DFT results

We ran hybrid DFT (HSE06) on wurtsalt ZnZrN₂ and found that its unit cell volume is 48.98 Å³ and its number of atoms in the cell is 4. We ran rigid-ion Morse (force field) on SrZrO₃ (Imma) and found that its cell volume V is 282.0 Å³ and its number of formula units Z is 4. We ran PET-MAD-S 1.6 (machine-learned potential) on TlAlH₄ (I4/mcm) and found that its cell volume (Z = 4) is 274.8 Å³ and its volume per atom is 11.45 Å³. We ran hybrid DFT (HSE06) on Sc₂GeO₄ (Fd3̄m) and found that its unit-cell volume (Z = 8) is 737.2 Å³. When Mg2SiO4 (Fddd) is calculated with DFT (r2SCAN), the volume of the unit cell (Z = 8) is 583.0 Å³. We ran r²SCAN+U on NaCo₇F₁₆ (C2) and found that its volume of the unit cell is 559.7 Å³, its number of formula units Z is 2 and its volume per atom is 11.66 Å³. We ran HISS on InSnSb₂ (Cmmm) and found that its cell volume V (8 atoms) is 225.2 Å³. We ran DFT (r2SCAN) on Sc₃La (Fm3̄m) and found that its cell volume is 444.0 Å³, its number of formula units Z is 4 and its volume per atom is 27.75 Å³.